Simulation summary

Ag<sub>2</sub>MgGeS<sub>4</sub> (Pmn2<sub>1</sub>, No. 31)
functional: r2SCAN meta-GGA
remark: signs depend on the cell's orientation
piezoelectric stress coefficient (e15): -0.14 C/m²
piezoelectric stress coefficient (e24): -0.21 C/m²
piezoelectric stress coefficient (e31): -0.17 C/m²
piezoelectric stress coefficient (e32): -0.19 C/m²
piezoelectric stress coefficient (e33): 0.39 C/m²

Ba<sub>4</sub>SbAsO (I4mm, No. 107)
functional: r2SCAN+rVV10 and r2SCAN
remark: signs depend on the cell's orientation
piezoelectric stress coefficient (e15): 0.10 C/m²
piezoelectric stress coefficient (e31): -0.06 C/m²
piezoelectric stress coefficient (e33): 0.40 C/m²